r2SCAN+U+rVV10 run on BiCuNi2O6 (space group Pc) finished: net magnetic moment = 2.0 μB per formula unit
r2SCAN+rVV10 run on Ni3PdSb3 (space group R-3m) finished: net magnetic moment = 0.00 μB per formula unit
DFT (r2SCAN) run on ScPt2 (space group I4/mmm) finished: net magnetic moment = 0.00 μB per formula unit
HSEsol run on Ag4CuCd7In4Se15At (space group P1) finished: net magnetic moment = 0.00 μB per formula unit
DFT (r2SCAN) run on SrNiMnN2 (space group Pmmn) finished: net magnetic moment = 0.00 μB per formula unit
rSCAN run on MnPd (space group P4/mmm) finished: net magnetic moment = 0.00 μB per formula unit
r2SCAN+rVV10 run on PbNb(BF4)F6 (space group P1) finished: net magnetic moment = 0.00 μB per formula unit
DFT (r2SCAN) run on In3GeO6 (space group R-3) finished: net magnetic moment = 0.00 μB per formula unit
r2SCAN+U run on TiRuO4 (space group P21/c) finished: net magnetic moment = 0.00 μB per formula unit
DFT (r2SCAN) run on Ca2BN (space group P21/c) finished: net magnetic moment = 0.00 μB per formula unit
MS-B86bl run on Co2MnNi6 (space group C2/m) (remark: another spin order may be lower) finished: net magnetic moment = 11.07 μB per formula unit
r2SCAN+U run on UTiF6 (space group Immm) finished: net magnetic moment = 4.0 μB per formula unit
DFT (r2SCAN) run on Ti3ZnN (space group Pm-3m) finished: net magnetic moment = 0.00 μB per formula unit
DFT (r2SCAN) run on MnPdGe2 (space group C2/m) (remark: the magnetic order is undecided) finished: net magnetic moment = 3.2 μB per formula unit
DFT (r2SCAN) run on Gd2Re3Ru (space group P63/mmc) finished: net magnetic moment = 13.64 μB per formula unit
DFT (r2SCAN) run on ZrTi2Al4 (space group I4/mmm) finished: net magnetic moment = 0.00 μB per formula unit
OFR2 run on MnCoSi (space group P-62m) finished: net magnetic moment = 3.6 μB per formula unit
DFT (LDA) run on Co7Au (space group Fm-3m) (remark: another spin order may be lower) finished: net magnetic moment = 11.02 μB per formula unit
r2SCAN+U+rVV10 run on CsMnInI4 (space group P21/m) finished: net magnetic moment = 0.00 μB per formula unit
DFT (r2SCAN) run on Ti3GeSiN6 (space group P21/m) finished: net magnetic moment = 0.00 μB per formula unit
DFT (PBEsol) run on MnSnCl6 (space group P312) (remark: not the ground state) finished: net magnetic moment = 5.00 μB per formula unit
DFT (r2SCAN) run on YNi2Bi2 (space group P-3m1) finished: net magnetic moment = 0.00 μB per formula unit
DFT (r2SCAN) run on Fe6Pd (space group P4/nmm) (remark: the magnetic order is undecided) finished: net magnetic moment = 0.00 μB per formula unit
r2SCAN+D4 run on LaBiTe5 (space group Cmcm) finished: net magnetic moment = 0.00 μB per formula unit